First-principles data

Task: estimate the r²SCAN+U result for F6IrLiNi [P4_2nm, #102].
Answer: magnitude of CQ(Ni) 3.44 MHz and Ni NQR frequency ν_NQR (highest line) 1.75 MHz

Task: estimate the r2SCAN result for AuLaPd2 [P4/mmm, #123].
Answer: magnitude of CQ(Pd) 165 MHz and Pd NQR frequency ν_NQR (highest line) 48.6 MHz